First-principles data

Task: estimate the DFT-r2SCAN result for RuAl6 [Cmcm, no. 63].
Answer: constant-volume heat capacity at 50 K 24.5 J/(mol K), constant-volume heat capacity at 100 K 77.0 J/(mol K), constant-volume heat capacity at 200 K 134.4 J/(mol K), constant-volume heat capacity at 298 K 154.0 J/(mol K), constant-volume heat capacity at 600 K 169.4 J/(mol K) and constant-volume heat capacity at 1000 K 172.9 J/(mol K)

Task: estimate the r2SCAN+rVV10 result for In4AsP3 [P-43m, no. 215].
Answer: constant-volume heat capacity at 50 K 62.4 J/(mol K), constant-volume heat capacity at 100 K 113.6 J/(mol K), constant-volume heat capacity at 200 K 165.6 J/(mol K), constant-volume heat capacity at 298 K 182.4 J/(mol K), constant-volume heat capacity at 600 K 195.2 J/(mol K) and constant-volume heat capacity at 1000 K 197.6 J/(mol K)

Q: What does DFT-r2SCAN give for NiIn2S4 [Imma]?
A: The constant-volume heat capacity at 50 K is 41.3 J/(mol K), the constant-volume heat capacity at 100 K is 94.5 J/(mol K), the constant-volume heat capacity at 200 K is 144.2 J/(mol K), the constant-volume heat capacity at 298 K is 159.6 J/(mol K), the constant-volume heat capacity at 600 K is 170.8 J/(mol K) and the constant-volume heat capacity at 1000 K is 172.9 J/(mol K).

Q: What does DFT-r2SCAN give for Zr2Te [Pnma, no. 62]?
A: The constant-volume heat capacity at 50 K is 23.7 J/(mol K), the constant-volume heat capacity at 100 K is 51.9 J/(mol K), the constant-volume heat capacity at 200 K is 67.8 J/(mol K), the constant-volume heat capacity at 298 K is 71.4 J/(mol K), the constant-volume heat capacity at 600 K is 74.1 J/(mol K) and the constant-volume heat capacity at 1000 K is 74.4 J/(mol K).

Q: What does r2SCAN+U give for pyrochlore Lu2V2O7?
A: The constant-volume heat capacity at 50 K is 44 J/(mol K), the constant-volume heat capacity at 100 K is 97 J/(mol K), the constant-volume heat capacity at 200 K is 175 J/(mol K), the constant-volume heat capacity at 298 K is 216 J/(mol K), the constant-volume heat capacity at 600 K is 256 J/(mol K) and the constant-volume heat capacity at 1000 K is 267 J/(mol K).

Q: What does r2SCAN+U give for K2CrCl5·H2O [Pnma, no. 62]?
A: The constant-volume heat capacity at 50 K is 79 J/(mol K), the constant-volume heat capacity at 100 K is 145 J/(mol K), the constant-volume heat capacity at 200 K is 201 J/(mol K), the constant-volume heat capacity at 298 K is 222 J/(mol K), the constant-volume heat capacity at 600 K is 244 J/(mol K) and the constant-volume heat capacity at 1000 K is 255 J/(mol K).

Task: estimate the DFT-r2SCAN result for zincospiroffite (Zn2Te3O8).
Answer: constant-volume heat capacity at 50 K 57 J/(mol K), constant-volume heat capacity at 100 K 125 J/(mol K), constant-volume heat capacity at 200 K 209 J/(mol K), constant-volume heat capacity at 298 K 255 J/(mol K), constant-volume heat capacity at 600 K 302 J/(mol K) and constant-volume heat capacity at 1000 K 316 J/(mol K)

Q: What does r2SCAN+U give for VP2O7 [P2_1, no. 4]?
A: The constant-volume heat capacity at 50 K is 18 J/(mol K), the constant-volume heat capacity at 100 K is 54 J/(mol K), the constant-volume heat capacity at 200 K is 115 J/(mol K), the constant-volume heat capacity at 298 K is 155 J/(mol K), the constant-volume heat capacity at 600 K is 212 J/(mol K) and the constant-volume heat capacity at 1000 K is 234 J/(mol K).

Q: What does r2SCAN+rVV10 give for SbAs2P [Pm, no. 6]?
A: The constant-volume heat capacity at 50 K is 35.6 J/(mol K), the constant-volume heat capacity at 100 K is 63.6 J/(mol K), the constant-volume heat capacity at 200 K is 86.4 J/(mol K), the constant-volume heat capacity at 298 K is 93.2 J/(mol K), the constant-volume heat capacity at 600 K is 98.0 J/(mol K) and the constant-volume heat capacity at 1000 K is 99.2 J/(mol K).

Q: What does DFT-r2SCAN give for Ba3Mg2Cu2P4 [P-3m1, no. 164]?
A: The constant-volume heat capacity at 50 K is 84 J/(mol K), the constant-volume heat capacity at 100 K is 170 J/(mol K), the constant-volume heat capacity at 200 K is 236 J/(mol K), the constant-volume heat capacity at 298 K is 256 J/(mol K), the constant-volume heat capacity at 600 K is 270 J/(mol K) and the constant-volume heat capacity at 1000 K is 273 J/(mol K).

Q: What does DFT-r2SCAN give for double perovskite NaLa2OsO6?
A: The constant-volume heat capacity at 50 K is 39 J/(mol K), the constant-volume heat capacity at 100 K is 94 J/(mol K), the constant-volume heat capacity at 200 K is 167 J/(mol K), the constant-volume heat capacity at 298 K is 202 J/(mol K), the constant-volume heat capacity at 600 K is 235 J/(mol K) and the constant-volume heat capacity at 1000 K is 244 J/(mol K).

Q: What does DFT-r2SCAN give for Co2N [Pnnm]?
A: The constant-volume heat capacity at 50 K is 10.5 J/(mol K), the constant-volume heat capacity at 100 K is 30.3 J/(mol K), the constant-volume heat capacity at 200 K is 51.6 J/(mol K), the constant-volume heat capacity at 298 K is 61.5 J/(mol K), the constant-volume heat capacity at 600 K is 70.8 J/(mol K) and the constant-volume heat capacity at 1000 K is 73.5 J/(mol K).

Q: What does r2SCAN+U give for SrV3O7 [Pnma, no. 62]?
A: The constant-volume heat capacity at 50 K is 32 J/(mol K), the constant-volume heat capacity at 100 K is 85 J/(mol K), the constant-volume heat capacity at 200 K is 160 J/(mol K), the constant-volume heat capacity at 298 K is 201 J/(mol K), the constant-volume heat capacity at 600 K is 250 J/(mol K) and the constant-volume heat capacity at 1000 K is 264 J/(mol K).

Task: estimate the DFT-r2SCAN result for Ag2AlBO4 [I-4].
Answer: constant-volume heat capacity at 50 K 37.6 J/(mol K), constant-volume heat capacity at 100 K 68.0 J/(mol K), constant-volume heat capacity at 200 K 110.4 J/(mol K), constant-volume heat capacity at 298 K 138.4 J/(mol K), constant-volume heat capacity at 600 K 177.6 J/(mol K) and constant-volume heat capacity at 1000 K 190.4 J/(mol K)

Task: estimate the r2SCAN+rVV10 result for C12H14N4S2 [P-1, no. 2].
Answer: constant-volume heat capacity at 50 K 70 J/(mol K), constant-volume heat capacity at 100 K 128 J/(mol K), constant-volume heat capacity at 200 K 208 J/(mol K), constant-volume heat capacity at 298 K 285 J/(mol K), constant-volume heat capacity at 600 K 483 J/(mol K) and constant-volume heat capacity at 1000 K 618 J/(mol K)

Task: estimate the DFT-r2SCAN result for CaAl4O7 [C2/c, no. 15].
Answer: constant-volume heat capacity at 50 K 16 J/(mol K), constant-volume heat capacity at 100 K 62 J/(mol K), constant-volume heat capacity at 200 K 146 J/(mol K), constant-volume heat capacity at 298 K 199 J/(mol K), constant-volume heat capacity at 600 K 265 J/(mol K) and constant-volume heat capacity at 1000 K 286 J/(mol K)
When it is measured, the heat capacity is 194 J/(mol K) (powder, 298 K, adiabatic calorimetry).